Computed values

molybdenum rhenium boride (MoReB) [No. 69] / r²SCAN / mass density: 13.78 g/cm3 / cohesive energy per atom: 6.76 eV atom⁻¹ / electronic DOS g(E<sub>F</sub>): 0.56 per eV per atom